Computed values

Within SevenNet-0 (machine-learned potential), PdMg (P4/mmm) (remark: doubtful: it relaxed to a cell whose proportions differ from the given one's by over 8%) is found to have a unit-cell volume (2 atoms) of 32.38 Å³.

cubic K2SiF6 (Fm-3m) was studied in r2SCAN, where its unit cell volume (Z = 4) equals 519.8 Å³.

trigonal Nb$_5$SiC$_6$ (P31m) was studied in MACE-MPA-0 (machine-learned potential), where its conventional cell volume equals 153.4 Å³ and its number of atoms in the cell equals 12.

Within PBE+D3(BJ), monoclinic SnZrSSe$_3$ (Cm) is found to have a cell volume (24 atoms) of 588.1 Å³ and a volume per atom of 24.50 Å³.